formula  space group  system  functional  remark  result
Sc3C  R-3m  (01-12) face, top layer Sc, then ScC  r2SCAN  -  surface energy 1.47 J/m2
Pt2CaGeSi  P4/nmm  -  r2SCAN  -  electrons per atom (filled shells, Si 3p) 3.0; band centre from the Fermi level (filled shells, Si 3p) -4.09 eV
Bi2GaHf6  P-62m  (10-10) face, 13.1-Å-thick slab  SevenNet-l3i5 (machine-learned potential)  -  surface energy 0.80 J/m2
Sr3Co2O5Cl2  Imm2  (110) surface, ending in Cl over Sr, from the bulk band edges  r2SCAN+U  -  surface ionization energy 4.83 eV
Ga5Au7  P-1  -  r2SCAN  -  width of hyperbolic range 0.00 eV; mean interband ε2 from 800 to 2500 nm 64
AuRhFe2  Pmmm  -  r2SCAN  -  net moment 1.79 μB/atom
Zn4Cd2S3Te3  P3m1  -  PBEsol  -  shear modulus (Hill average) 20.16 GPa; Young's modulus (Hill average) 53.91 GPa; elastic constant C11 82.34 GPa; elastic constant C12 41.84 GPa; elastic constant C13 36.04 GPa; elastic constant C33 103.9 GPa
AgNi2AsO6  R3  -  r2SCAN+U  -  elastic constant (C15) 9.7 GPa
tetragonal LiMnO2  I41/amd  -  HSE06  -  computed band gap 3.42 eV
ordered In0.2Al0.8N  I-4m2  -  r2SCAN+D3(BJ)  doubtful  hole mass (harmonic mean over directions) 0.815 m_e
ordered AgSn0.5Ge0.5S2  Pmn21  hole carriers  HSE06 with spin–orbit coupling  -  Seebeck coefficient at 300 K (doping 1e+18 per cm³) 586 μV/K; Seebeck coefficient at 300 K (doping 1e+19 per cm³) 389 μV/K; Seebeck coefficient at 300 K (doping 1e+20 per cm³) 199 μV/K; Seebeck coefficient at 300 K (doping 1e+21 per cm³) 48 μV/K
SrWO4(001) grown on Bi2TeO6(010)  -  -  r2SCAN+rVV10  -  work of separation 1.10 J/m²; shortest distance across 2.37 Å; interface dipole -1.06 eV